Simulation summary

the Sc-Hf compound ScHf3 (P63/mmc, hexagonal) was studied in r²SCAN, where its bulk modulus B equals 95 GPa. NbPCl10 (P-1) was studied in r2SCAN+rVV10, where its bulk modulus B equals 12 GPa. Within r²SCAN, lanthanum hafnium nitride (La3Hf2N5) (I4/mmm, tetragonal) is found to have a bulk modulus B of 136 GPa. cadmium tin telluride (CdSn4Te5) (I4/mmm, tetragonal) was studied in PET-MAD-S 1.6 (machine-learned potential), where its bulk modulus B equals 39 GPa. Within r²SCAN, stannite Cu2HgSiTe4 (I-42m) is found to have a bulk modulus B of 54 GPa. Mg5Ga (Cmmm) was studied in r²SCAN, where its bulk modulus B equals 44 GPa. magnesium cadmium zinc oxide (Mg2CdZnO4) (Pmmm, orthorhombic) was studied in rVV10, where its bulk modulus B equals 147 GPa. the Sr-Mg-Pt compound SrMg4Pt2 (P42/mnm, tetragonal) was studied in r²SCAN, where its bulk modulus B equals 65 GPa. Within r²SCAN, yttrium magnesium tin oxide (Y2MgSnO6) (R3, rhombohedral) is found to have a bulk modulus B of 132 GPa. Mg3RhPt2In3 (P-62m) was studied in r²SCAN, where its bulk modulus B equals 81 GPa. Within MACE-MPA-0 (machine-learned potential), W3FeCo4 (I4/mmm) is found to have a bulk modulus B of 241 GPa.